Computed values

[SevenNet-0 (machine-learned potential)] ScMnNiRh in Pmmm: unit-cell volume = 59.95 Å³, number of atoms in the cell = 4
[r²SCAN] BaLaTiNbO6 in P-43m: unit cell volume = 522.0 Å³, number of formula units Z = 4, volume per atom = 13.05 Å³
[r2SCAN+rVV10] Fe3NaO5 in C2/m, no. 12: cell volume V = 386.3 Å³, number of formula units Z = 4
[GGA-PBE] PdPtFe2 in I4/mmm, no. 139: unit cell volume (8 atoms) = 111.2 Å³, volume per atom = 13.90 Å³
[GGA-PBEsol] Cu2SmSi2 in I4/mmm, no. 139: cell volume V = 156.5 Å³, number of atoms in the cell = 10
[MACE-MPA-0 (machine-learned potential)] CaSrBa2 in F-43m, no. 216: unit cell volume = 881.2 Å³, number of formula units Z = 4
[r²SCAN] Pb4Mg3S7 in R-3m, no. 166: cell volume (hexagonal axes, 42 atoms) = 952.1 Å³, volume per atom = 22.67 Å³
[PET-MAD-S 1.6 (machine-learned potential)] Sn2Pb5S7 in Immm, no. 71: cell volume (Z = 2) = 734.3 Å³, volume per atom = 26.22 Å³
[r²SCAN] SrAg2GeS4 in Pmn21: unit cell volume = 384.7 Å³, number of formula units Z = 2
[GGA-PBE] Ga2Al2Sb3As in Cm: unit cell volume = 454.0 Å³, number of formula units Z = 2
[r2SCAN+rVV10] Sc4P3Se in Cmmm, no. 65: conventional cell volume = 303.8 Å³, number of atoms in the cell = 16
[GGA-PBEsol] NaCaAs in F-43m: conventional cell volume = 325.0 Å³, number of atoms in the cell = 12, volume per atom = 27.08 Å³